Simulation summary

| Formula | Symmetry | Functional | Remark | Result | expt. |
|---|---|---|---|---|---|
| 1T-ZrS2 | P-3m1 | LDA | - | electronic permittivity 11.3 | electronic permittivity 9.23 (in the basal plane, infrared reflectivity) |
| MgTi11O20 | Cm | HSE06 | - | electronic permittivity 5.12; refractive index 2.26; birefringence 0.064; reflectance below the gap 0.150; electronic polarisability 52.0 Å³ per formula unit | - |
| Ag3AuTe2 | No. 214 | r2SCAN | - | electronic permittivity 15.6; ionic permittivity 12.8; refractive index 3.95; birefringence 0.000; reflectance below the gap 0.355; electronic polarisability 28.4 Å³ per formula unit | - |
| Ba9SrTi10O30 | No. 75 | BLYP | it relaxed far from the starting structure | electronic permittivity 5.18 | - |